Calculated properties

r2SCAN+U run on monoclinic VCrCl₄ (C2/c) finished: conventional cell volume = 555.6 Å³, number of atoms in the cell = 24
r2SCAN+U run on orthorhombic NiCuF₄ (Cmmm) finished: conventional cell volume (12 atoms) = 137.6 Å³, volume per atom = 11.47 Å³
DFT-PBE run on rhombohedral BiYBa₂O₆ (R3̄) finished: conventional cell volume (hexagonal axes, Z = 3) = 487.8 Å³
hybrid DFT (HSE06) run on monoclinic Ga₂In₃PAs₄ (Cm) finished: conventional cell volume = 511.9 Å³, number of formula units Z = 2, volume per atom = 25.60 Å³
DFT-PBEsol run on B1 tantalum monocarbide finished: conventional cell volume = 87.62 Å³, number of formula units Z = 4
DFT-PBEsol run on LaTiSiGe2 (I-4m2) finished: conventional cell volume = 193.0 Å³, number of formula units Z = 2, volume per atom = 19.30 Å³
MACE-MPA-0 (machine-learned potential) run on tetragonal PbSnBa₂O₆ (P4/mmm) finished: conventional cell volume (Z = 1) = 155.9 Å³
DFT (r2SCAN) run on Ca2TiVN4 (P4mm) finished: conventional cell volume = 104.8 Å³, number of atoms in the cell = 8
PET-MAD-S 1.6 (machine-learned potential) run on monoclinic InCu₅F₈ (C2/m) (remark: doubtful: it relaxed to a cell whose proportions differ from the given one's by over 8%) finished: conventional cell volume (28 atoms) = 387.7 Å³
DFT (r2SCAN) run on orthorhombic Zn₂Hg₃SeTe₄ (Imm2) finished: conventional cell volume = 626.1 Å³, number of formula units Z = 2, volume per atom = 31.31 Å³
PET-OMat-S (machine-learned potential) run on Ti2Pd2GeSi (Pmc21) finished: conventional cell volume = 184.3 Å³, number of formula units Z = 2
DFT-PBEsol run on LuSr2VO6 (P4/mmm) finished: conventional cell volume (Z = 1) = 130.7 Å³, volume per atom = 13.07 Å³
N12 run on orthorhombic AgPd₃ (Cmmm) finished: conventional cell volume (Z = 2) = 122.4 Å³
OFR2 run on hexagonal RuTiAs (P6̄2m) finished: conventional cell volume = 133.2 Å³, number of atoms in the cell = 9
DFT (r2SCAN) run on cubic SnFe₂Zr (Fm3̄m) finished: conventional cell volume (Z = 4) = 238.2 Å³
BEEF-vdW run on La2PtAu (Amm2) finished: conventional cell volume = 219.1 Å³, number of formula units Z = 2, volume per atom = 27.38 Å³
MACE-MPA-0 (machine-learned potential) run on monoclinic NbSi₃C₄ (Cm) finished: conventional cell volume = 184.1 Å³, number of atoms in the cell = 16
DFT (r2SCAN) run on defect chalcopyrite zinc indium telluride finished: conventional cell volume (Z = 2) = 480.9 Å³
PBEsol+D3(BJ) run on wurtzite indium(III) phosphide (P6₃mc) finished: conventional cell volume = 98.49 Å³, number of formula units Z = 2
DFT (r2SCAN) run on trigonal Ca₂O₂F₂ (P3̄m1) finished: conventional cell volume (6 atoms) = 81.84 Å³
DFT-PBE run on tetragonal ZnCd₂S₃ (I4̄m2) finished: conventional cell volume (12 atoms) = 287.9 Å³, volume per atom = 23.99 Å³
PBEsol+D3(BJ) run on rhombohedral GaInS₂ (R3m) finished: conventional cell volume (hexagonal axes, 12 atoms) = 268.7 Å³
r2SCAN+D3(BJ) run on rhombohedral PbBaI (R3̄m) finished: conventional cell volume (hexagonal axes, 18 atoms) = 787.2 Å³
DFT (r2SCAN) run on tetragonal Al₅CoWTi (P4/mmm) finished: conventional cell volume (8 atoms) = 115.3 Å³, volume per atom = 14.41 Å³